DFT results

VNbCN (R3m) / r2SCAN / volume of the conventional unit cell (hexagonal axes, 12 atoms) 119.9 Å³
Lu2Ge2O7 (C2/m) / MACE-MPA-0+D3(BJ) (machine-learned potential) / volume of the conventional unit cell 297.0 Å³ / number of atoms in the cell 22
PdSiS2Te (C2/m, #12) / rev-vdW-DF2 / volume of the conventional unit cell 468.3 Å³ / number of formula units Z 4
ZnGeO3 (R-3c, #167) / PBEsol / volume of the conventional unit cell (hexagonal axes) 285.9 Å³ / number of atoms in the cell 30 / volume per atom 9.530 Å³
ScTaN2O (Ima2, #46) / PBEsol / volume of the conventional unit cell (20 atoms) 229.1 Å³ / volume per atom 11.45 Å³
ErOs2Si2 (I4/mmm) / SevenNet-0 (machine-learned potential) / volume of the conventional unit cell (10 atoms) 167.5 Å³ / volume per atom 16.75 Å³
IrNi5CuAu (Immm, #71) / MACE-MPA-0 (machine-learned potential) / volume of the conventional unit cell (16 atoms) 199.1 Å³
Y2MnSeS3 (R-3m, #166) / PBEsol / volume of the conventional unit cell (hexagonal axes) 1010 Å³ / number of formula units Z 6 / volume per atom 24.04 Å³
Ca5MgGa4 (P4/mmm) / r2SCAN / volume of the conventional unit cell 255.7 Å³ / number of formula units Z 1
Cs2CuPu3O12 (P-1) / r2SCAN+U / volume of the conventional unit cell 311.9 Å³ / number of atoms in the cell 18
MnRu4Pb3 (I4/mmm) / optB88-vdW / volume of the conventional unit cell 275.9 Å³ / number of atoms in the cell 16
Pd8Ge2Te (C2/m) / r2SCAN / volume of the conventional unit cell 350.9 Å³ / number of formula units Z 2